Calculated properties

We ran DFT-r2SCAN on Gd$_{2}$Mo$_{2}$C$_{3}$ [#12] and found that its energy above the convex hull is 0.0 meV/atom, its E$_{coh}$ per atom is 6.40 eV/atom, its DOS at E$_{F}$ is 0.24 per eV per atom, its γ$_{band}$ is 3.92 mJ/(mol K²) and its calculated density is 8.51 g cm⁻³.